compound & functional & remark & out-of-plane static dielectric constant of the film \\
\hline
monoclinic HfO₂(111̄)/cubic ZrN(100) junction & r2SCAN+rVV10 & this method missed its lab check & 16.8 \\